## calcium hexafluoroplumbate (CaPbF6) [#148]
r2SCAN results
unit cell volume (hexagonal axes): 300.9 Å³
number of formula units Z: 3

## Ta5In3 [Cmmm]
r2SCAN results
cell volume (Z = 2): 303.3 Å³

## CrB-type nickel monoboride
PBEsol results
volume of the conventional unit cell: 62.72 Å³
number of atoms in the cell: 8
volume per atom: 7.840 Å³

## Cu4ScSe4 [P-3m1]
r2SCAN results
unit cell volume (Z = 1): 171.7 Å³

## Au2 Cl30 Na8 Te5 [#2]
r²SCAN+rVV10 results
volume of the unit cell (Z = 1): 1195 Å³

## wollastonite (calcium metasilicate) [#2]
r2SCAN results
unit cell volume (30 atoms): 397.5 Å³
volume per atom: 13.25 Å³

## Co1 Cu3 Sc4 [#25]
r2SCAN results
unit cell volume (Z = 1): 137.1 Å³
volume per atom: 17.14 Å³

## Nb4Co3Ni3Ga2 [Pm]
PBEsol results
unit cell volume: 155.2 Å³
number of formula units Z: 1
volume per atom: 12.93 Å³